r2SCAN, from the elastic constants run on PbGe2O6 (P-31m) finished: longitudinal sound speed of a polycrystal = 6.46 km/s, shear sound speed of a polycrystal = 3.58 km/s, Debye temperature from the elastic constants = 535 K
r2SCAN+D3(BJ)-ATM run on thortveitite (scandium disilicate), -1.5% biaxial strain parallel to (100) finished: lowest optical phonon at the zone centre (negative if imaginary) = 136.5 cm⁻¹, mean electronic relative permittivity = 3.347, long-wavelength refractive index (mean over directions) = 1.829 [lab value: unstrained Sc2Si2O7 (thortveitite, C2/m): refractive index 1.809 (single crystal, at 589 nm, greatest principal value)]
GGA-PBEsol run on BiO2 (C2/c), -3% biaxial strain in the (100) plane finished: mean electron mass = 0.59 electron masses
r²SCAN run on tetragonal Hf2Pt3(101) (I4/mmm), Pt termination above Pt and Hf finished: work function = 4.77 eV